Crystal, Symmetry, Theory, Remark, Result
Zr4BN3, Pm-3m, LAK, -, unit cell volume (Z = 1) 103.7 Å³
InB3N4, No. 215, GGA-PBEsol, -, volume of the unit cell (Z = 1) 63.88 Å³
MnCoF6, R-3, vdW-DF2, not the ground state, conventional cell volume (hexagonal axes) 298.2 Å³; number of atoms in the cell 24
Eu2W3O12, C2/c, PBE+D3, D3 may have made this false, unit-cell volume (68 atoms) 973.1 Å³